First-principles data

RbAl(NH2)4 in P4/n, electrons by r²SCAN + SOC -> Seebeck coefficient at 300 K (doping 1e+18 per cm³) -384 μV/K, Seebeck coefficient at 300 K (doping 1e+19 per cm³) -196 μV/K, Seebeck coefficient at 300 K (doping 1e+20 per cm³) -60 μV/K
MgCdZn₂As₄ in P2₁, monoclinic by r2SCAN -> volume 21.2 Å³ per atom
Ca₂YPt₉ in R-3m, rhombohedral by r2SCAN -> interband ε2 (3 eV) 12, interband ε2 (5 eV) 5.9
Cd₂ZnTe₃ in Cc, monoclinic, Vac_Te, crystallographic site 4a located at 0.14, 0.08, 0.38 by r²SCAN+rVV10 with HSE06 band edges (remark: further charges may be stable) -> zero phonon line (hole capture at charge +1) 1.15 eV, classical barrier to nonradiative capture (hole capture at charge +1) 0.00 eV
BiVO₄ in Cmcm, orthorhombic by r2SCAN -> nearest neighbours (V–O) 1.67 Å, nearest neighbours (Bi–O) 2.32 Å
Zr2Mn2In in Cmmm by r2SCAN -> states at the Fermi level per eV per atom of its element (Zr 4d) 1.08, states at the Fermi level per eV per atom of its element (Mn 3d) 0.55, states at the Fermi level per eV per atom of its element (In 5s) 0.062, states at the Fermi level per eV per atom of its element (In 5p) 0.33
B8 AlAs, +1.2% equibiaxial strain in (0001) by r²SCAN-L -> density of states within about 0.2 eV of the Fermi level 0.156 states/eV per atom, mean Fermi velocity 7.164 10⁵ m/s, energy relative to the unstrained cell 2.215 meV/atom, mean in-plane stress, positive in tension 2.179 GPa
CSe2 in P42/mnm, at 6 GPa by B3LYP -> calculated smallest direct gap 2.643 eV
Ag₇Zr₆F₃₁ in R-3, rhombohedral, uniaxially strained by -0.5% along [11-20] by DD-r²SCANH -> calculated band gap 6.75 eV
Ta₁₄WSn in Cmmm, orthorhombic by r2SCAN -> interband ε2 (3 eV) 15, interband ε2 (5 eV) 15
Hf₃TiZn₈ in P3m1, trigonal by r2SCAN -> mean Bader charge (Hf) 1.13 e, mean Bader charge (Ti) 1.00 e, mean Bader charge (Zn) -0.55 e
AlB2 in R-3m by r2SCAN -> net moment 0.00 μB per atom